amorphous Al25Hf12.5O62.5 (at.%), P-for-Al substitution (PAl), mean over sites, Fermi level at the valence band's top, against black P and fcc Al
functional: r²SCAN
remark: the same calculation in HSE06 failed its lab check; a learned potential made the glass
ΔEf (charge state +2): -0.52 eV
ΔEf (charge state +1): 3.04 eV
ΔEf (charge state 0): 4.81 eV
ΔEf (charge state -1): 8.96 eV

monoclinic CsKRuO4 (P2_1/m, #11)
functional: r²SCAN
effective mass of electrons: 48.00 m0

orthorhombic Cu2MgO4 (Cmcm, #63)
functional: r2SCAN shifted to the HSE06 gap
long-wavelength index of refraction: 3.36
optical permittivity ε_opt: 11.3
real refractive index (589 nm): 5.54
Δn (long-wavelength limit): 0.322
double refraction for 589 nm light: 1.813
direct absorption onset at α = 1 μm⁻¹: 1.96 eV

monoclinic CrRhTe4 (P2/m, #10)
functional: r2SCAN+rVV10
elastic tensor component C46: 9.3 GPa

tetragonal PdPt2Cu5 (I4/mmm, #139)
functional: r²SCAN
free-carrier plasma energy without interband screening: 5.66 eV
lowest of the three principal unscreened plasma energies: 5.60 eV
plasmonic figure of merit −ε′/ε″ at 633 nm: 0.61
absorptance averaged over the solar spectrum in the opaque limit: 33 %
daylight transmittance of a 10 nm film: 26 %
width of the hyperbolic region: 0.00 eV

ScZr2Cu2 (P4/mbm)
functional: r²SCAN
bulk elastic modulus: 109 GPa

trigonal PdAuBi2 (P-3m1, #164)
functional: r²SCAN
a-axis resistivity at 300 K: 14 micro-ohm cm
c-axis resistivity at 300 K: 25 micro-ohm cm

orthorhombic NaSn2Te3 (Immm, #71)
functional: PET-OMat-S (machine-learned potential)
remark: without LO-TO splitting
highest phonon wavenumber at q = 0 (without LO–TO splitting): 174 cm⁻¹

trigonal Cs2ReF6 (P-3m1, #164)
functional: r²SCAN
density of states effective mass for electrons: 22 m0
effective density of states for electrons at T = 300 K: 2.7e+21 per cm³
energy of the next same-spin conduction band above the lowest conduction band: 0.01 eV
density-of-states mass md* for holes: 33 m0
hole effective density of states (Nv) at 300 K: 4.7e+21 per cm³
energy separation to the next valence band of the same spin: 0.00 eV

monoclinic BeAl2SiN4 (Pc, #7)
functional: r2SCAN+rVV10
formation enthalpy: -1.55 eV atom⁻¹

trigonal Ba6Ru3O14 (P3, #143)
functional: r²SCAN
total magnetic moment per atom: 0.00 Bohr magnetons per atom

orthorhombic Pd2AgAu3 (Fddd, #70)
functional: r²SCAN
calculated E_gap: 0.00 eV

trigonal Ge3Te2Se (P-3m1, #164)
functional: r2SCAN+rVV10
formation enthalpy: -0.06 eV atom⁻¹

tetragonal TmBi2O4I (P4/mmm, #123), negative charge carriers (e⁻)
functional: HSE06
thermoelectric power (TEP) at 300 K with doping of 1e+18 per cubic centimetre: -315 uV/K
thermoelectric power (TEP) at 300 K with doping of 1e+19 per cubic centimetre: -136 uV/K
thermoelectric power (TEP) at 300 K with doping of 1e+20 per cubic centimetre: -36 uV/K

triclinic Ag2NpBr5 (P1, #1)
functional: r2SCAN+rVV10
hole effective mass at 4° from the a axis: 4.3 m0
hole effective mass at 7° from [1−1−1]: 12 m0
hole effective mass at 6° from [01−1]: 49 m0

Cd5Hg3S8 (P3m1)
functional: Stillinger-Weber (force field)
volume: 24.9 Å^3/atom

Ba2YTaO6 (Fm-3m), on the r2SCAN+rVV10 structure
functional: r²SCAN
remark: of the electrons alone, at long wavelengths
refractive index n: 2.06
birefringence: 0.000

V2Ir9Zn (P4/mmm)
functional: r²SCAN
bulk elastic modulus: 323 GPa

cubic Cu3VTe4 (P-43m, #215), temperature: 600, bands: hse06, carriers: holes, doping: 19
functional: AMSET without the carriers' screening of phonons (r2SCAN's bands fitted to HSE06's, with spin-orbit coupling)
S (AMSET, p = 10¹⁹ cm⁻³, T = 600 K): 380 uV/K
(S²σ)_max for hole doping (AMSET, T = 600 K): 35.0 μW/(cm K²)
p-type PF_max (AMSET, best axis, 600 K): 35.0 μW/(cm K²)
p-type power factor anisotropy at 600 K (AMSET, best-axis peak over worst-axis value at the same doping): 1.0
figure of merit zT at 600 K and optimal hole doping, using an assumed value of κl: 1.14

monoclinic Ba2Ag5AsSe5S (Cm, #8)
functional: r²SCAN
effective mass of electrons: 0.53 m0

tetragonal CuAlS2(101) with a tetragonal HfO2(101) overlayer, coincidence cell 3
functional: r2SCAN+rVV10
work of interfacial separation: 1.27 J/m²
shortest distance across the interface: 1.70 Å
interfacial dipole shift: -1.40 eV

monoclinic MgMnInCl5 (C2/c, #15)
functional: r2SCAN+U+rVV10
average spin moment per Mn atom including induced moments: 5 μ_B

Ho2AlSi2 (Immm)
functional: r²SCAN
volume-normalized absorption cross section of a small nanosphere in water (400–700 nm): 12 μm²/μm³
volume-normalized absorption cross section of a small nanosphere in water (700–1350 nm): 4.7 μm²/μm³

Fr2TlTaO4 (Imm2)
functional: r2SCAN+rVV10
ΔE_hull: 19 meV per atom
volumetric mass density: 7.55 g/cm³
SOC-corrected formation energy: -2.202 eV atom⁻¹

Rh2Pt5 (C2/m), +1% uniaxial strain along [100]
functional: GGA-PBEsol
near-Fermi-level density of states (DOS, window half-width ≈ 0.2 eV): 1.818 states/eV per atom
energy difference ΔE with respect to the unstrained lattice: 1.026 meV per atom
uniaxial stress σ (positive in tension): 2.283 GPa

monoclinic Pt2SnGeO2 (Pc, #7), 1 + 1 superlattice
functional: MACE-MPA-0 (machine-learned potential)
bulk elastic modulus: 119 GPa

monoclinic PdAgCu4Sn2 (Pm, #6), neutral Sn on the Cu site (SnCu) (site 1 of 4), 32-atom cell, from the pure elements
functional: r2SCAN+SOC
remark: doubtful: it includes the strain energy of another functional's geometry
formation energy: 0.86 eV

tetragonal Li2BeSiTe4 (I-4, #82), at 4 GPa
functional: HSE06
volume: 24.7 Å^3/atom

AgAuI4 (C2/c)
functional: HSE06
calculated Eg (direct): 0.73 eV
calculated fundamental gap including spin–orbit effects: 0.68 eV

Ba2Pd4In3Sn (P-4m2)
functional: r²SCAN
width of the hyperbolic region: 0.00 eV
avg. Im ε_inter for λ from 800 to 2500 nm: 41

Tl3HSe2O8 (C2/m)
functional: r²SCAN
ΔE_hull: 9 meV per atom
atomisation energy per atom: 3.48 eV atom⁻¹
volumetric mass density: 6.35 g/cm³
SOC-corrected formation energy: -0.837 eV atom⁻¹

monoclinic Tl2PbNpI8 (P2/m, #10)
functional: r2SCAN+U
ΔE_hull: 60 meV per atom
volumetric mass density: 5.42 g/cm³